Within r2SCAN+rVV10 with HSE06 band edges, hexagonal BN(0001) covered by hexagonal Cr₂AlC(0001) (remark: this method failed a lab check: a barrier's change between two metals on one substrate) is found to have an electron barrier of 2.24 eV and a hole barrier of 3.27 eV.
the GaSb(110)/YSb interface was studied in r2SCAN with HSE06 band edges (remark: this method failed a lab check: a barrier's change between two contacts on one III–V crystal; this method failed a lab check: a barrier's change between two nitrides or other such compounds on Si or Ge), where its electron barrier equals 0.456 eV and its hole barrier equals 0.0810 eV.
an amorphous GeO₂ gate dielectric on InP was studied in r2SCAN with hybrid band edges (remark: a learned potential made the glass; this method failed its lab check), where its electron barrier equals 1.471 eV and its hole barrier equals 3.845 eV.
the AlP(001)/La interface was studied in r2SCAN with HSE06 band edges (remark: this method failed a lab check: a barrier's change between two contacts on one III–V crystal; this method failed a lab check: a barrier's change between two nitrides or other such compounds on Si or Ge), where its electron barrier equals 0.00849 eV and its hole barrier equals 2.25 eV.
P6/mmm YCo5(11-21) on Pbcn AlTaO4(010) was studied in r2SCAN+rVV10 with HSE06 band edges (remark: this method failed a lab check: a barrier's change between two metals on one substrate), where its electron barrier equals 0.941 eV and its hole barrier equals 4.04 eV.
Within r2SCAN+rVV10 with HSE06 band edges, cubic SiGe(110) covered by β-MoTe₂(001) (remark: this method failed a lab check: a barrier's change between two metals on one substrate) is found to have an electron barrier of 0.58 eV and a hole barrier of 0.43 eV.
the AlGaN₂(0001)/NbPd₃ interface was studied in r2SCAN with HSE06 band edges (remark: this method failed its lab check), where its electron barrier equals 1.62 eV and its hole barrier equals 2.57 eV.
cubic BaSnO₃(100) covered by fcc Cu(100) was studied in r2SCAN+rVV10 with HSE06 band edges (remark: this method failed a lab check: a barrier's change between two metals on one substrate), where its electron barrier equals -0.412 eV and its hole barrier equals 3.00 eV.
orthorhombic La₂TiO₅(100) covered by cubic ScSe(100) was studied in r2SCAN+rVV10 with HSE06 band edges (remark: this method failed a lab check: a barrier's change between two metals on one substrate), where its electron barrier equals 0.549 eV and its hole barrier equals 4.55 eV.
Within r2SCAN with HSE06 band edges, the β-Ga₂O₃(100)/NbGa₃ interface (remark: this method failed its lab check) is found to have an electron barrier of 0.72 eV and a hole barrier of 3.46 eV.
the CdTe(110)/Pt₃In interface was studied in r2SCAN with HSE06 band edges (remark: this method failed its lab check), where its electron barrier equals 0.28 eV and its hole barrier equals 0.96 eV.
Within r2SCAN+rVV10 with HSE06 band edges, hexagonal ZnO(101̄0) covered by hexagonal Ru(101̄1) (remark: this method failed a lab check: a barrier's change between two metals on one substrate) is found to have an electron barrier of 0.133 eV and a hole barrier of 2.39 eV. When Ru on ZnO is measured, the Schottky barrier for electrons is 0.76 eV (film).
the Si(001)/TiSi₂ interface, with segregated N was studied in r2SCAN with HSE06 band edges (remark: this method failed its lab check), where its electron barrier equals 0.45 eV and its hole barrier equals 0.67 eV.
cubic AlP(100) covered by η′-Cu₆Sn₅(001) was studied in r2SCAN+rVV10 with HSE06 band edges (remark: this method failed a lab check: a barrier's change between two metals on one substrate), where its electron barrier equals 0.94 eV and its hole barrier equals 1.32 eV.
the InAs(001)/TiPt₈ interface was studied in r2SCAN with HSE06 band edges (remark: this method failed its lab check), where its electron barrier equals -0.27 eV and its hole barrier equals 0.52 eV.
Ta(110) on Y2O3(110) (bixbyite structure) was studied in r2SCAN+rVV10 with HSE06 band edges, where its electron barrier equals 1.55 eV.
orthorhombic Ag₂O₃(110) covered by orthorhombic PtSi(101) was studied in r2SCAN+rVV10 with HSE06 band edges (remark: this method failed a lab check: a barrier's change between two metals on one substrate), where its electron barrier equals 0.16 eV and its hole barrier equals 1.54 eV.
Within r2SCAN+rVV10 with HSE06 band edges, Im-3m Nb(100) on P21 HfZrO4(001) [ferroelectric hafnia (100)] (remark: this method failed a lab check: a barrier's change between two metals on one substrate) is found to have an electron barrier of 1.25 eV and a hole barrier of 4.47 eV.
Pm-3m ScPt(110) on P21/m V2O5(001) was studied in r2SCAN+rVV10 with HSE06 band edges (remark: this method failed a lab check: a barrier's change between two metals on one substrate), where its electron barrier equals 0.290 eV and its hole barrier equals 2.54 eV.
P4/mmm MnPt(101) on Cmc21 Zn2PN3(100) was studied in r2SCAN+rVV10 with HSE06 band edges (remark: this method failed a lab check: a barrier's change between two metals on one substrate), where its electron barrier equals 2.14 eV and its hole barrier equals 2.07 eV.
Within r2SCAN+rVV10 with HSE06 band edges, CuAu(101) bonded to monoclinic tungsten trioxide-type WO₃(001) is found to have an electron barrier of 0.35 eV.
the GaAs(110)/RhAs interface was studied in r2SCAN with HSE06 band edges (remark: this method failed its lab check), where its electron barrier equals 0.58 eV and its hole barrier equals 0.65 eV.
Within r2SCAN with HSE06 band edges, Mg on InP(110) (remark: this method failed a lab check: a barrier's change between two contacts on one III–V crystal; this method failed a lab check: a barrier's change between two nitrides or other such compounds on Si or Ge) is found to have an electron barrier of 0.03 eV and a hole barrier of 1.31 eV.
an amorphous CaZrO₃ gate dielectric on GaN was studied in r2SCAN with hybrid band edges (remark: a learned potential made the glass; this method failed a lab check: barrier for electrons), where its electron barrier equals 1.665 eV.
tetragonal SnO₂(100) covered by tetragonal Hf₃Si₂(100) was studied in r2SCAN+rVV10 with HSE06 band edges (remark: this method failed a lab check: a barrier's change between two metals on one substrate), where its electron barrier equals -0.48 eV and its hole barrier equals 3.34 eV.
Within r2SCAN with HSE06 band edges, ScIr2 on c-BN(110) (remark: this method failed its lab check) is found to have an electron barrier of 2.42 eV and a hole barrier of 3.36 eV.
Within r2SCAN+rVV10 with HSE06 band edges, cubic RbMnF₃(111) covered by orthorhombic Ag₃Sn(100) (remark: this method failed a lab check: a barrier's change between two metals on one substrate) is found to have an electron barrier of 3.05 eV and a hole barrier of 2.44 eV.
1L-PtTe₂ supported on Ru(0001) was studied in r2SCAN+rVV10 with HSE06 band edges (remark: this method failed a lab check: a barrier's change between two contacts, against spectra), where its electron barrier equals 1.03 eV and its hole barrier equals -0.375 eV.
Within r2SCAN with HSE06 band edges, Cr3Si on Ge(110) is found to have an electron barrier of 0.46 eV and a hole barrier of 0.19 eV.
Within r2SCAN+rVV10 with HSE06 band edges, Cmcm YGe(001) on Pmc21 InGaN2(010) [wurtzite (10-10)] (remark: this method failed a lab check: a barrier's change between two metals on one substrate) is found to have an electron barrier of -0.173 eV and a hole barrier of 1.77 eV.
Within r2SCAN with hybrid band edges, an amorphous B₀.₆Nb₀.₄O₁.₉ gate dielectric on InGaSb₂ (remark: a learned potential made the glass; this method failed its lab check) is found to have an electron barrier of 1.807 eV and a hole barrier of 4.324 eV.
Within r2SCAN with HSE06 band edges, the GaN(0001̄)/ZrNi₃ interface (remark: this method failed its lab check) is found to have an electron barrier of 0.76 eV and a hole barrier of 2.39 eV.